Calculated properties

cubic GaIn3Sb4 [P-43m]; r²SCAN+rVV10; n(Sb 5s) per atom summed over filled states 1.5; occupied Sb 5s band center relative to the valence band maximum -9.43 eV; n(Sb 5p) per atom summed over filled states 3.5; occupied Sb 5p band center relative to the valence band maximum -2.65 eV
orthorhombic AgYRaSe3 [Cmcm]; r²SCAN+rVV10; n(Ag 4d) per atom summed over filled states 9.8; occupied Ag 4d band center relative to the valence band maximum -3.91 eV; n(Y 4d) per atom summed over filled states 1.8; n(Se 4p) per atom summed over filled states 5.0; occupied Se 4p band center relative to the valence band maximum -2.21 eV
Nb4OTe9I4 [C2/c]; r²SCAN+rVV10; n(Nb 4d) per atom summed over filled states 3.9; occupied Nb 4d band center relative to the valence band maximum -2.83 eV; n(O 2p) per atom summed over filled states 4.7; occupied O 2p band center relative to the valence band maximum -7.70 eV; n(Te 5s) per atom summed over filled states 1.8; occupied Te 5s band center relative to the valence band maximum -11.44 eV
C13H18N2O7 [P1]; r²SCAN+rVV10; n(N 2p) per atom summed over filled states 3.6; occupied N 2p band center relative to the valence band maximum -6.01 eV
monoclinic Ga5Fe2Hf4 [P2/m]; r2SCAN; n(Hf 5d) per atom summed over filled states 3.1; E_F-referenced center of mass of the occupied Hf 5d partial DOS -2.34 eV; n(Fe 3d) per atom summed over filled states 6.9; E_F-referenced center of mass of the occupied Fe 3d partial DOS -1.92 eV; n(Ga 4s) per atom summed over filled states 1.1; E_F-referenced center of mass of the occupied Ga 4s partial DOS -6.69 eV
Mn2(CO3)3 [P1]; r²SCAN+U; n(Mn 3d) per atom summed over filled states 4.9; occupied Mn 3d band center relative to the valence band maximum -3.87 eV; n(C 2p) per atom summed over filled states 1.4; occupied C 2p band center relative to the valence band maximum -6.79 eV; n(O 2p) per atom summed over filled states 4.8; occupied O 2p band center relative to the valence band maximum -4.14 eV
Ba5Sr3 [Cmmm]; r2SCAN; n(Ba 5p) per atom summed over filled states 6.0; E_F-referenced center of mass of the occupied Ba 5p partial DOS -14.65 eV
HgSO4·3H2O [Cc]; r²SCAN+rVV10; n(O 2p) per atom summed over filled states 5.0; occupied O 2p band center relative to the valence band maximum -3.38 eV
orthorhombic ZrI2Br [Ama2]; r²SCAN+rVV10; n(Zr 4d) per atom summed over filled states 2.8; E_F-referenced center of mass of the occupied Zr 4d partial DOS -3.93 eV; n(I 5p) per atom summed over filled states 5.2; E_F-referenced center of mass of the occupied I 5p partial DOS -4.05 eV; n(Br 4p) per atom summed over filled states 5.3; E_F-referenced center of mass of the occupied Br 4p partial DOS -4.86 eV
orthorhombic ZrGeSi [Cmcm]; r2SCAN; n(Si 3p) per atom summed over filled states 2.8; E_F-referenced center of mass of the occupied Si 3p partial DOS -4.08 eV
tetragonal AlTi2B2 [P4/mbm]; r2SCAN; n(Ti 3d) per atom summed over filled states 2.9; E_F-referenced center of mass of the occupied Ti 3d partial DOS -2.54 eV; n(Al 3p) per atom summed over filled states 2.1; E_F-referenced center of mass of the occupied Al 3p partial DOS -4.37 eV; n(B 2p) per atom summed over filled states 2.7; E_F-referenced center of mass of the occupied B 2p partial DOS -3.84 eV
cubic GaZnZr6 [Pm-3]; r2SCAN; n(Zr 4d) per atom summed over filled states 3.2; E_F-referenced center of mass of the occupied Zr 4d partial DOS -1.45 eV; n(Zn 3d) per atom summed over filled states 9.9; E_F-referenced center of mass of the occupied Zn 3d partial DOS -7.01 eV; n(Ga 4s) per atom summed over filled states 1.2; E_F-referenced center of mass of the occupied Ga 4s partial DOS -6.81 eV
Ti3Ru4Si [R-3m]; r2SCAN; n(Ti 3d) per atom summed over filled states 2.7; E_F-referenced center of mass of the occupied Ti 3d partial DOS -2.63 eV; n(Ru 4d) per atom summed over filled states 7.4; E_F-referenced center of mass of the occupied Ru 4d partial DOS -2.82 eV; n(Si 3p) per atom summed over filled states 2.9; E_F-referenced center of mass of the occupied Si 3p partial DOS -4.30 eV
tetragonal Zn2CoMn [I4/mmm]; r2SCAN; n(Mn 3d) per atom summed over filled states 5.8; E_F-referenced center of mass of the occupied Mn 3d partial DOS -2.56 eV; n(Co 3d) per atom summed over filled states 8.0; E_F-referenced center of mass of the occupied Co 3d partial DOS -2.04 eV; n(Zn 3d) per atom summed over filled states 10; E_F-referenced center of mass of the occupied Zn 3d partial DOS -7.62 eV
CsK2MnCl5 [I4/mcm]; r²SCAN+U+rVV10; n(Cs 5p) per atom summed over filled states 6.0; occupied Cs 5p band center relative to the valence band maximum -6.27 eV; n(K 3p) per atom summed over filled states 6.0; occupied K 3p band center relative to the valence band maximum -11.74 eV; n(Mn 3d) per atom summed over filled states 5.2; occupied Mn 3d band center relative to the valence band maximum -2.55 eV
triclinic MnC10O2N8H8 [P-1]; r²SCAN+rVV10; n(Mn 3d) per atom summed over filled states 5.1; occupied Mn 3d band center relative to the valence band maximum -1.81 eV; n(C 2p) per atom summed over filled states 2.4; occupied C 2p band center relative to the valence band maximum -5.85 eV; n(O 2p) per atom summed over filled states 4.6; occupied O 2p band center relative to the valence band maximum -4.19 eV
orthorhombic GaZn2AuSr [Imm2]; r2SCAN; n(Au 5d) per atom summed over filled states 9.7; E_F-referenced center of mass of the occupied Au 5d partial DOS -4.89 eV; n(Zn 3d) per atom summed over filled states 10; E_F-referenced center of mass of the occupied Zn 3d partial DOS -7.46 eV; n(Ga 4s) per atom summed over filled states 1.6; E_F-referenced center of mass of the occupied Ga 4s partial DOS -6.36 eV
ScNiRuZn [Pmmm]; r2SCAN; n(Sc 3d) per atom summed over filled states 2.0; E_F-referenced center of mass of the occupied Sc 3d partial DOS -2.33 eV; n(Ni 3d) per atom summed over filled states 9.0; E_F-referenced center of mass of the occupied Ni 3d partial DOS -1.61 eV; n(Ru 4d) per atom summed over filled states 7.8; E_F-referenced center of mass of the occupied Ru 4d partial DOS -1.90 eV
Ni6GaAs [P4/mmm]; r2SCAN; n(As 4s) per atom summed over filled states 1.7; E_F-referenced center of mass of the occupied As 4s partial DOS -12.66 eV; n(As 4p) per atom summed over filled states 3.6; E_F-referenced center of mass of the occupied As 4p partial DOS -5.87 eV
Mn4ZnGa3 [Pmmm]; r2SCAN; n(Mn 3d) per atom summed over filled states 5.7; E_F-referenced center of mass of the occupied Mn 3d partial DOS -2.54 eV; n(Zn 3d) per atom summed over filled states 9.9; E_F-referenced center of mass of the occupied Zn 3d partial DOS -7.48 eV; n(Ga 4s) per atom summed over filled states 1.2; E_F-referenced center of mass of the occupied Ga 4s partial DOS -7.06 eV
orthorhombic PtPdRuNb [Pmmm]; r2SCAN; n(Pt 5d) per atom summed over filled states 8.8; E_F-referenced center of mass of the occupied Pt 5d partial DOS -4.06 eV
RbK2InSb2 [Ibam]; r²SCAN+rVV10; n(In 5p) per atom summed over filled states 2.0; n(Sb 5s) per atom summed over filled states 1.7; occupied Sb 5s band center relative to the valence band maximum -8.04 eV; n(Sb 5p) per atom summed over filled states 4.2; occupied Sb 5p band center relative to the valence band maximum -1.00 eV
monoclinic ScYO2Te [P2_1/m]; r2SCAN; n(Te 5s) per atom summed over filled states 1.7; occupied Te 5s band center relative to the valence band maximum -10.71 eV; n(Te 5p) per atom summed over filled states 4.8; occupied Te 5p band center relative to the valence band maximum -2.14 eV
orthorhombic AgRa2F6 [Cmce]; r2SCAN; n(Ag 4d) per atom summed over filled states 9.3; occupied Ag 4d band center relative to the valence band maximum -2.73 eV; n(F 2p) per atom summed over filled states 5.8; occupied F 2p band center relative to the valence band maximum -2.86 eV